Calculated properties

Within HSE06, interstitial P in chalcopyrite-type ZnSnP2 is found to have an E(+1/0) - E_VBM of 0.73 eV, an E_CBM - E(+1/0) of 0.95 eV, an E(0/-1) - E_VBM of 1.26 eV and an E_CBM - E(0/-1) of 0.41 eV.

Within r2SCAN+rVV10 with HSE06 band edges, Cu2SiS3(010) with a Pd(111) overlayer (remark: this method failed a lab check: a barrier's change between two metals on one substrate) is found to have an n-type barrier height of 1.38 eV and a p-type barrier height of 1.13 eV.